| Compound | Symmetry | System | Functional | Result |
|---|---|---|---|---|
| Zn₂PBr | - | two-dimensional structure, two layers, turned 180°, Br over Zn | PBE+D3(BJ) | bilayer E_bind per unit area 0.287 J/m^2 |
| NiCr₂O₇ | P2₁ | - | r2SCAN+U | magnetic moment per atom 0.00 μB/atom |